Simulation summary

* amorphous zinc aluminum oxide (Al/(Zn+Al) = 0.27): r2SCAN with HSE06's shift (remark: a learned potential made the glass) n(633 nm) 1.872
* amorphous IGTO (Ga:In:Sn = 72:15:13): r2SCAN with HSE06's shift (remark: a learned potential made the glass) n(633 nm) 1.967
* amorphous In53Sn32Al15 oxide: r2SCAN with HSE06's shift (remark: a learned potential made the glass) n(633 nm) 2.038
* amorphous Si65H35 at 1.802 g/cm³: r2SCAN with HSE06's shift (remark: a learned potential made the glass; this method failed a lab check: refractive index) n(633 nm) 3.195
* amorphous zinc gallium tin oxide (Ga/(Zn+Ga+Sn) = 0.2, Sn/(Zn+Ga+Sn) = 0.11): r2SCAN with HSE06's shift (remark: a learned potential made the glass) n(633 nm) 2.030
* amorphous IGTO (In:Sn:Ga = 56:27:17): r2SCAN with HSE06's shift (remark: a learned potential made the glass) n(633 nm) 2.092